Calculated properties

r²SCAN gives a neutral Si vacancy in Nb<sub>2</sub>VSi<sub>2</sub> (P4/mbm) (calculated in a cell of 30 atoms) an electronic density of states near the Fermi level (within about 0.4 eV) of 0.582 states/eV per atom.
r2SCAN+rVV10 shifted to the HSE06 gap gives CsRb3O2 (Pn-3m) an α<sub>direct</sub> at λ = 589 nm of 0.00 per μm and a theoretical maximum power conversion efficiency of a 0.5 μm thick solar cell from direct absorption of 1.1 %.
r2SCAN+rVV10 with HSE06 band edges gives GaAl<sub>4</sub>Sb<sub>5</sub> (Imm2) a p-type pinning level above the valence band edge of -0.58 eV and an n-type pinning energy below the conduction band minimum of 0.05 eV.
the study of a defect (r2SCAN, against HSE06's band edges) predicts that Li at an interstitial site in antifluorite Mg<sub>2</sub>Si has an interstitial formation energy at mid-gap (elemental reference) of -0.25 eV.
r²SCAN predicts that the (10-10) surface of Na2PtC2 (P-3m1) (ending in Na over PtC2) has an average surface stress (f<sub>xx</sub> + f<sub>yy</sub>)/2 (positive in tension) of 0.4 N/m.
r²SCAN predicts that YB<sub>4</sub> (P4/mbm) has a phonon free energy at 50 K of 105 meV per atom, a phonon free energy at 100 K of 105 meV per atom, a phonon free energy at 200 K of 100 meV per atom, a phonon free energy at 298 K of 91 meV per atom, a phonon free energy at 600 K of 33 meV per atom and a phonon free energy at 1000 K of -92 meV per atom.
HSE06+SOC predicts that electrons as charge carriers in RuSi<sub>2</sub> (Cmce) has a S at carrier concentration 1e+18 cm⁻³ and T = 300 K of -460 uV/K, a S at carrier concentration 1e+19 cm⁻³ and T = 300 K of -271 uV/K, a S at carrier concentration 1e+20 cm⁻³ and T = 300 K of -127 uV/K and a S at carrier concentration 1e+21 cm⁻³ and T = 300 K of -74 uV/K.
r²SCAN predicts that half-Heusler HfPdSn has a Raman shift of the strongest line of 151 cm⁻¹, an integrated intensity of the strongest Raman line as a percentage of the total of 83, an absolute Raman scattering efficiency of the strongest line of 8100 ×10⁻⁹ per cm per sr, a summed Raman efficiency ΣS_i (all peaks) of 9800 ×10⁻⁹ per cm per sr and an isotropic average of the electronic dielectric tensor of 17.29.